At the DFT-r2SCAN level, Hf4SnAsN2 in P-6m2 shows a mean Bader charge on hafnium atoms of 1.65 e, a mean Bader charge on tin atoms of -1.07 e, a mean Bader charge on arsenic atoms of -1.51 e and a mean Bader charge on nitrogen atoms of -2.02 e.
According to DFT-r2SCAN, Ta<sub>4</sub>CuGe in I422 has a mean Bader charge on tantalum atoms of 0.64 e, a mean Bader charge on copper atoms of -1.19 e and a mean Bader charge on germanium atoms of -1.38 e.
According to DFT-r2SCAN, Nb<sub>5</sub>Ru<sub>6</sub>Au in Immm has a mean Bader charge on niobium atoms of 1.26 e, a mean Bader charge on ruthenium atoms of -0.92 e and a mean Bader charge on gold atoms of -0.79 e.
According to DFT-r2SCAN, MgHfZr<sub>2</sub> in P4/mmm has a mean Bader charge on hafnium atoms of 0.06 e and a mean Bader charge on zirconium atoms of -0.53 e.